Computed values

With PBE, we obtain for CsAlF4 (C2/c) a unit cell volume of 546.2 Å³, a number of formula units Z of 4 and a volume per atom of 22.76 Å³.

With PBE, we obtain for SbGa4AlN6 (P3m1, #156) a conventional cell volume (12 atoms) of 150.2 Å³ and a volume per atom of 12.52 Å³.

Calculations on In3AsP2 (P4mm) with PET-OMat-S (machine-learned potential) yield a unit cell volume of 138.0 Å³ and a number of formula units Z of 1.

Calculations on ScNi4Sb (F-43m, #216) with r2SCAN yield a cell volume V of 320.7 Å³ and a number of atoms in the cell of 24.

With LDA, we obtain for K2NiF4-type Eu2TiO4 a volume of the unit cell of 176.1 Å³ and a number of formula units Z of 2.

Calculations on Au3NbSe3Te (R3m) with PET-OMAD-S (machine-learned potential) yield a unit cell volume (hexagonal axes, Z = 3) of 672.1 Å³ and a volume per atom of 28.01 Å³.

Calculations on tetragonal barium peroxide with r2SCAN yield a unit cell volume of 99.54 Å³ and a number of atoms in the cell of 6.

With MS2, we obtain for Ag2CrO4 (Pnma) a cell volume V (28 atoms) of 382.5 Å³ and a volume per atom of 13.66 Å³.